Calculated properties

Within r2SCAN+rVV10, Ba4NTe2Cl (P4mm) is found to have a cell volume V (8 atoms) of 296.0 Å³ and a volume per atom of 37.00 Å³.
Within DFT (r2SCAN), rhombohedral Y$_2$PtAl$_3$ (R-3m, No. 166) is found to have a volume of the unit cell (hexagonal axes) of 347.2 Å³, a number of atoms in the cell of 18 and a volume per atom of 19.29 Å³.
hexagonal CaCdPb (P-62m, No. 189) was studied in PBE+D3, where its unit cell volume equals 249.9 Å³ and its number of atoms in the cell equals 9.
Within DFT (PBEsol), rhombohedral CoMoO₆Y₂ (R3̄) (remark: not the ground state) is found to have a unit cell volume (hexagonal axes, 30 atoms) of 336.0 Å³ and a volume per atom of 11.20 Å³.
Within PET-OMat-S (machine-learned potential), tetragonal In$_7$AlP$_8$ (P-42m, No. 111) is found to have a unit cell volume of 410.2 Å³ and a number of formula units Z of 1.
trigonal CaAlSiH (P3m1, No. 156) was studied in PET-MAD-S 1.6 (machine-learned potential), where its cell volume (4 atoms) equals 69.50 Å³ and its volume per atom equals 17.37 Å³.
cubic Cu$_3$Ge (Pm-3m, No. 221) was studied in DFT (PBEsol), where its cell volume V equals 48.73 Å³, its number of formula units Z equals 1 and its volume per atom equals 12.18 Å³.
Within DFT (PBEsol), monoclinic Cu$_2$HgGeS$_3$Te (Cm, No. 8) is found to have a cell volume of 342.3 Å³ and a number of formula units Z of 2.
monoclinic CoNiGeSi (Pm, No. 6) was studied in MACE-MPA-0 (machine-learned potential), where its unit cell volume equals 101.2 Å³, its number of atoms in the cell equals 8 and its volume per atom equals 12.65 Å³.
Within r2SCAN+rVV10, tetragonal CrMnAsF (P4/nmm, No. 129) is found to have a conventional cell volume of 342.7 Å³ and a number of formula units Z of 6.
Within DFT (PBE), tetragonal HoNi₂Sn₂ (P4/nmm) is found to have a unit cell volume of 193.1 Å³ and a number of atoms in the cell of 10.
Within DFT (r2SCAN), tetragonal W$_{11}$Ru$_4$ (P4$_2$/mnm, No. 136) is found to have a unit cell volume of 462.0 Å³ and a number of formula units Z of 2.
Within MS1, cubic HfAuCuIn (F-43m, No. 216) is found to have a unit cell volume of 278.1 Å³ and a number of formula units Z of 4.
orthorhombic YZn$_2$Sn$_2$ (Cmcm, No. 63) was studied in DFT (PBEsol), where its unit cell volume (Z = 4) equals 411.2 Å³ and its volume per atom equals 20.56 Å³.
tetragonal NiSi$_2$ (I4/mcm, No. 140) was studied in WC, where its volume of the unit cell (12 atoms) equals 147.8 Å³.
orthorhombic Ni$_2$InBi (Pmn2$_1$, No. 31) was studied in optB88-vdW, where its unit cell volume equals 145.1 Å³ and its number of atoms in the cell equals 8.